ordered In0.5Ga0.5Te in P4/mmm, tetragonal was studied in LDA, where its conventional cell volume equals 104.7 Å³ and its number of atoms in the cell equals 4.
TaC (tantalum carbide) in P-62m, hexagonal was studied in r2SCAN, where its unit-cell volume (6 atoms) equals 73.00 Å³.